{"formula": "RbYPuCl₆", "sg": "P3̄1c", "xc": "r2SCAN+U", "other spins edge below the valence band top [eV]": 4.91, "other spins edge above the conduction band bottom [eV]": 0.13}
{"formula": "diamond-cubic germanium", "sg": "Fd3̄m", "case": "nearest-neighbor V_Ge–Fᵢ pair", "xc": "r2SCAN", "transition level above valence band (+1/0) [eV]": -0.09, "transition level above valence band (0/-1) [eV]": 0.17, "transition level above valence band (-1/-2) [eV]": 0.36, "transition level above valence band (-2/-3) [eV]": 0.59}
{"formula": "Sr₂BiScO₆", "sg": "P2₁/c", "case": "Sn_Bi defect", "xc": "r2SCAN with HSE06 band edges", "unpaired electrons (charge +1)": 0.00, "unpaired electrons (charge 0)": 1, "unpaired electrons (charge -1)": 0.00}
{"formula": "Hf₂ZrC₃", "sg": "P3̄m1", "xc": "HSE06", "calculated band gap [eV]": 0.00}
{"formula": "CoSe₂ (cobalt diselenide)", "sg": "C2/m", "xc": "PBEsol+DMFT", "largest lasting moment of a d shell in the paramagnet [μB]": 0.237, "largest instantaneous moment of a d shell [μB]": 1.396, "mass enhancement of the quasiparticles": 1.351}
{"formula": "B2 TiRe(100)/cubic CaO(100)", "xc": "r2SCAN+rVV10", "shortest distance across [Å]": 2.25, "interface dipole [eV]": 3.44}
{"formula": "hilgardite-1A (Ca2B5O9Cl·H2O)", "sg": "P1", "case": "holes", "xc": "HSE06 with spin–orbit coupling", "Seebeck coefficient at 600 K (doping 1e+18 per cm³) [μV/K]": 776, "Seebeck coefficient at 600 K (doping 1e+19 per cm³) [μV/K]": 577, "Seebeck coefficient at 600 K (doping 1e+20 per cm³) [μV/K]": 378, "Seebeck coefficient at 600 K (doping 1e+21 per cm³) [μV/K]": 176}
{"formula": "KIn₂AlCl₆", "sg": "P3̄m1", "xc": "r2SCAN+rVV10", "electrons per atom (filled shells, K 3p)": 6.0, "band centre from the valence band top (filled shells, K 3p) [eV]": -12.58, "electrons per atom (filled shells, In 5s)": 1.9, "band centre from the valence band top (filled shells, In 5s) [eV]": -1.69, "electrons per atom (filled shells, In 5p)": 0.7, "electrons per atom (filled shells, Al 3p)": 1.6}